Computed values

r²SCAN predicts that LiNbO3-type MgTiO3 [R3c] has an electron polaron level depth (E_CBM − ε_pol) of 1.36 eV, a self-trapping energy of the electron polaron of 0.50 eV and an electron self-trapping energy at a metal or metalloid site of 0.50 eV.
r²SCAN predicts that Ba2LiB5O10 [P21/m] has an electron polaron level depth (E_CBM − ε_pol) of 2.93 eV and a self-trapping energy of the electron polaron of 0.89 eV.